Sc5Se6 (space group C2/m) was studied in r²SCAN, where its density equals 4.82 g/cm³, its energy above competing phases equals 21 meV/atom, its cohesive energy equals 5.13 eV/atom and its states at Fermi level equals 0.38 per eV per atom.